Computed values

1. C$_{18}$H$_{12}$ (No. 14): r2SCAN + spin-orbit coupling spin-splitting energy ΔE (VB) 0.00 meV, linear-in-k valence-band spin-splitting parameter 0.00 eV Å, conduction-band spin splitting 0.00 meV, conduction-band spin-splitting constant α 0.00 eV Å
2. K5NaBr6 (C2/m): r2SCAN + spin-orbit coupling spin-splitting energy ΔE (VB) 0.00 meV, linear-in-k valence-band spin-splitting parameter 0.00 eV Å, conduction-band spin splitting 0.00 meV, conduction-band spin-splitting constant α 0.00 eV Å
3. C$_{12}$H$_{10}$O$_{2}$S$_{2}$ (No. 14): r2SCAN + spin-orbit coupling spin-splitting energy ΔE (VB) 0.00 meV, linear-in-k valence-band spin-splitting parameter 0.00 eV Å, conduction-band spin splitting 0.00 meV, conduction-band spin-splitting constant α 0.00 eV Å
4. C$_{6}$H$_{6}$N$_{4}$O$_{8}$ (No. 2): r2SCAN + spin-orbit coupling spin-splitting energy ΔE (VB) 0.00 meV, linear-in-k valence-band spin-splitting parameter 0.00 eV Å, conduction-band spin splitting 0.00 meV, conduction-band spin-splitting constant α 0.00 eV Å
5. Cs$_{2}$KTlCl$_{4}$ (No. 10): r2SCAN + spin-orbit coupling spin-splitting energy ΔE (VB) 0.00 meV, linear-in-k valence-band spin-splitting parameter 0.00 eV Å, conduction-band spin splitting 0.00 meV, conduction-band spin-splitting constant α 0.00 eV Å
6. Cs$_{2}$SrSnCl$_{6}$ (No. 225): r2SCAN + spin-orbit coupling spin-splitting energy ΔE (VB) 0.00 meV, linear-in-k valence-band spin-splitting parameter 0.00 eV Å, conduction-band spin splitting 0.00 meV, conduction-band spin-splitting constant α 0.00 eV Å
7. YRhH$_{6}$ (No. 166): r2SCAN + spin-orbit coupling spin-splitting energy ΔE (VB) 0.00 meV, linear-in-k valence-band spin-splitting parameter 0.00 eV Å, conduction-band spin splitting 0.00 meV, conduction-band spin-splitting constant α 0.00 eV Å
8. KTl(SH)$_{2}$ (No. 87): r2SCAN + spin-orbit coupling spin-splitting energy ΔE (VB) 0.00 meV, linear-in-k valence-band spin-splitting parameter 0.00 eV Å, conduction-band spin splitting 0.00 meV, conduction-band spin-splitting constant α 0.00 eV Å
9. CsCd3Br7 (C2/m): r2SCAN + spin-orbit coupling spin-splitting energy ΔE (VB) 0.00 meV, linear-in-k valence-band spin-splitting parameter 0.00 eV Å, conduction-band spin splitting 0.00 meV, conduction-band spin-splitting constant α 0.00 eV Å
10. C$_{13}$H$_{13}$ClFNO$_{6}$ (No. 4): r2SCAN + spin-orbit coupling spin-splitting energy ΔE (VB) 0.00 meV, conduction-band spin splitting 0.00 meV
11. RbNaTiO3 (C2/c): r2SCAN + spin-orbit coupling spin-splitting energy ΔE (VB) 0.00 meV, linear-in-k valence-band spin-splitting parameter 0.00 eV Å, conduction-band spin splitting 0.00 meV, conduction-band spin-splitting constant α 0.00 eV Å
12. C$_{10}$H$_{19}$NO (No. 4): r2SCAN + spin-orbit coupling spin-splitting energy ΔE (VB) 0.00 meV, conduction-band spin splitting 0.00 meV